Calculated properties

Within DFT-r2SCAN, IrNbPtTi [Pmmm] is found to have a principal EFG component V$_{zz}$ at the Ti site of -0.69 ×10²¹ V/m², an EFG asymmetry (Ti) of 0.82, a size of the Ti NMR quadrupolar coupling C$_Q$ of 4.14 MHz, a max. NQR freq. (Ti) of 0.822 MHz, a principal EFG component V$_{zz}$ at the Nb site of -1.87 ×10²¹ V/m² and an EFG asymmetry (Nb) of 0.68.